LaIrSi (No. 198) was studied in r2SCAN, where its ρ equals 9.05 g/cm3, its signed distance to the hull of all other phases (positive above) equals -68 meV/atom, its atomization energy per atom equals 6.34 eV per atom and its electronic density of states at the Fermi level N(EF) equals 0.31 per eV per atom.
Within PBE+D3(BJ), ScTaCl8 (No. 3) is found to have an average electron effective mass of 2.75 m0.
Zr2TaC2N (P-3m1) was studied in PBEsol (remark: doubtful: the k-mesh, or the interpolation on it, may be too coarse), where its electron-phonon coupling constant λ equals 0.575.
HfAs2Se2 (No. 164) was studied in r²SCAN+D4, where its magnetic moment equals 0.00 μB per atom.
MgCoGeO4 (No. 74) was studied in MACE-MPA-0 (machine-learned potential) (remark: without LO-TO splitting), where its maximum zone-center phonon frequency (no LO-TO splitting) equals 644 1/cm.
TbNiAl (No. 189) was studied in PBEsol, quasi-harmonic to first order, where its DFT-PBEsol average linear TEC in the range 300–1000 K equals 13.1 ppm/°C, its direction-averaged linear CTE at 300 K from PBEsol equals 12.3 ppm/°C, its PBEsol Grüneisen parameter γ at 300 K equals 1.61 and its αV BT (300 K, PBEsol) equals 3.62 MPa/K.
Tl3Ag2SbTe4 (C2/m) was studied in HSE06, where its calculated smallest direct band-gap energy Eg,dir equals 0.69 eV.
Pb3Se2Br2 (R-3m) was studied in derived from a calculation of effective masses (r²SCAN on HSE06+D3's structure, without spin-orbit coupling), where its average in-plane hole effective mass (r2SCAN) equals 0.32 m0.